DFT results

| Compound | Symmetry | Method | Result |
|---|---|---|---|
| Ta2SnO6 | C2/m | GGA-PBEsol | cell volume V 258.6 Å³; number of formula units Z 2 |
| Pb3CdSe4 | I4/mmm, no. 139 | r²SCAN | unit-cell volume (16 atoms) 447.2 Å³ |
| LaAuAs | P63/mmc, no. 194 | HSE | unit cell volume 142.7 Å³; number of atoms in the cell 6 |
| TiTaMoCo | F-43m, no. 216 | HSE | conventional cell volume 235.6 Å³; number of formula units Z 4 |